Crystal & Space group & experimental value & Functional & Remark & E$_{f}$ [eV atom⁻¹] \\
\hline
RbNbS3 & Cmc21 & - & r²SCAN+rVV10 & - & -1.28 \\
Co$_{2}$Pt$_{2}$Ni$_{3}$ & C2/m, no. 12 & - & HSE06 & doubtful: it relaxed to a cell whose proportions differ from the given one's by over 8% & -0.32 \\
Nb$_{2}$RuIr$_{5}$ & Pbam, no. 55 & - & r2SCAN & - & -0.62 \\
Mn$_{3}$Ru & Immm, no. 71 & - & r2SCAN & - & -0.14 \\
Al$_{3}$Np(BO$_{3}$)$_{4}$ & C2, no. 5 & - & r2SCAN & - & -3.01 \\
Ti5Pd6Zn & Immm & - & r2SCAN & - & -0.56 \\
Ca$_{2}$NpMoO$_{6}$ & P2$_{1}$/c, no. 14 & - & r²SCAN+U & - & -3.09 \\
Ta$_{2}$W$_{3}$C$_{2}$N$_{3}$ & P3m1, no. 156 & - & LAK & doubtful: it includes the strain energy of another functional's geometry & -0.52 \\
Tb$_{2}$Al$_{3}$Ge$_{4}$ & Cmce, no. 64 & - & PBEsol & - & -0.49 \\
Sm$_{5}$Pt$_{2}$Te$_{2}$ & Cmcm, no. 63 & - & r2SCAN & - & -1.32 \\
Cd3Hg3S4Te2 & P3m1 & - & r2SCAN & - & -0.45 \\
Sn$_{3}$GeO$_{8}$ & Immm, no. 71 & - & r2SCAN & - & -1.82 \\
Pb$_{8}$Sn$_{7}$IrTe$_{16}$ & Cm, no. 8 & - & r²SCAN+rVV10 & - & -0.30 \\
La$_{3}$Pd$_{6}$Cu$_{2}$ & Im$\bar{3}$m, no. 229 & - & r2SCAN & - & -0.67 \\
Ba$_{3}$YbNb$_{2}$O$_{9}$ & P$\bar{3}$m1, no. 164 & - & r2SCAN & - & -3.26 \\
Rb2HgSnTe4 & I-42m & - & PBEsol & - & -0.39 \\
Ga3BN2P2 & Pm & - & N12 & - & -0.27 \\
BaAg$_{2}$Sn$_{2}$ & I4/mmm, no. 139 & - & r²SCAN-L & - & -0.41 \\
Y$_{2}$Ti$_{2}$O$_{7}$ & Cmc2$_{1}$, no. 36 & Y2Ti2O7 (Fd-3m): formation enthalpy -3874 kJ/mol (298 K) & r2SCAN & - & -3.59 \\
CuSbBO$_{5}$ & C2/c, no. 15 & - & r2SCAN & - & -1.59 \\
Sc$_{2}$FeC$_{2}$ & C2/m, no. 12 & - & r2SCAN & - & -0.45 \\
WNi$_{2}$Al & P6$_{3}$/mmc, no. 194 & - & r2SCAN & - & -0.15 \\
BeCd$_{3}$S$_{4}$ & P$\bar{4}$3m, no. 215 & - & PBEsol & - & -0.72 \\
Cs4PaSe4 & I-42m & - & r²SCAN+rVV10 & - & -1.44 \\
InTaS4 & P21/c & - & HSE06+D3 & - & -0.84 \\
pyrite-type PbO$_{2}$ & - & PbO2 (plattnerite, P42/mnm): formation enthalpy -66 kcal/mol & r2SCAN & - & -0.97 \\
RuSb$_{2}$O$_{6}$ & P4$_{2}$/mnm, no. 136 & - & r2SCAN & - & -1.31 \\
Pb$_{3}$FeNb$_{2}$O$_{9}$ & P$\bar{3}$m1, no. 164 & - & HSE06 & doubtful: it includes the strain energy of another functional's geometry & -1.91 \\
Lu$_{2}$TiO$_{5}$ & Cmcm, no. 63 & - & HSE06+D3 & - & -3.51 \\
RbLiO & Pnma, no. 62 & - & r2SCAN & - & -1.52 \\
Rb$_{2}$Cd$_{3}$ZnF$_{12}$ & R$\bar{3}$m, no. 166 & - & r2SCAN & - & -2.31 \\
Sc$_{3}$Cu$_{2}$Cd & P4/mmm, no. 123 & - & r²SCAN+SOC & - & -0.31 \\